First-principles data

Sr on Zn's site in SrZnAsF in P4/nmm (in the growth that favours it most) was studied in r2SCAN with HSE06 band edges, where its formation energy in the 0 charge state with the Fermi level at the valence band maximum equals 2.26 eV. Within r2SCAN with HSE06 band edges, substitutional O on the P site in rhombohedral lithium strontium phosphide Li$_4$SrP$_2$ in R-3m (growth conditions giving the lowest defect formation energy) is found to have a formation energy in the +1 charge state with the Fermi level at the valence band maximum of 0.35 eV, a formation energy in the 0 charge state with the Fermi level at the valence band maximum of 1.98 eV and a formation energy in the -1 charge state with the Fermi level at the valence band maximum of 3.68 eV. Substitutional Li on the Cd site in orthorhombic cadmium beryllium selenide CdBe$_2$Se$_3$ in Fdd2 (growth conditions giving the lowest defect formation energy) was studied in r2SCAN with HSE06 band edges (remark: further charges may be stable), where its formation energy in the 0 charge state with the Fermi level at the valence band maximum equals 0.80 eV and its formation energy in the -1 charge state with the Fermi level at the valence band maximum equals 1.12 eV. Substitutional Mg on the Nd site in monoclinic Nd(IO$_3$)$_3$ in P2$_1$/c (at the chemical potentials of the host's decomposition phases) was studied in r2SCAN with HSE06 band edges (remark: further charges may be stable), where its formation energy in the +2 charge state with the Fermi level at the valence band maximum equals 0.27 eV, its formation energy in the +1 charge state with the Fermi level at the valence band maximum equals 1.28 eV and its formation energy in the -1 charge state with the Fermi level at the valence band maximum equals 3.66 eV. Within r2SCAN+rVV10 with HSE06 band edges, substitutional Li on the Cd site in rhombohedral CdInPS in R3m (growth conditions giving the lowest defect formation energy) (remark: further charges may be stable) is found to have a formation energy in the 0 charge state with the Fermi level at the valence band maximum of 1.25 eV and a formation energy in the -1 charge state with the Fermi level at the valence band maximum of 1.52 eV. Substitutional F on the I site in alpha-ZrI$_2$ (Wyck. 2e, frac. coords 0.1 0.25 0.11, defect's lowest-energy growth limit) was studied in r2SCAN+rVV10 with HSE06 band edges, where its formation energy in the 0 charge state with the Fermi level at the valence band maximum equals 0.88 eV. Substitutional Er on the Cd site in stannite Ag$_2$CdGeSe$_4$ (growth conditions giving the lowest defect formation energy) was studied in r2SCAN+rVV10 with HSE06 band edges, where its formation energy in the +1 charge state with the Fermi level at the valence band maximum equals 0.61 eV, its formation energy in the 0 charge state with the Fermi level at the valence band maximum equals 1.48 eV and its formation energy in the -1 charge state with the Fermi level at the valence band maximum equals 3.00 eV. Interstitial H in Ca4Ta2O9 in P21/c (in the growth that favours it most) was studied in r2SCAN with HSE06 band edges, where its formation energy in the +1 charge state with the Fermi level at the valence band maximum equals -2.06 eV and its formation energy in the -1 charge state with the Fermi level at the valence band maximum equals 6.42 eV. Within r2SCAN with HSE06 band edges, the H interstitial in brownmillerite Ba$_2$In$_2$O$_5$ (growth conditions giving the lowest defect formation energy) is found to have a formation energy in the +1 charge state with the Fermi level at the valence band maximum of -0.93 eV and a formation energy in the -1 charge state with the Fermi level at the valence band maximum of 3.01 eV.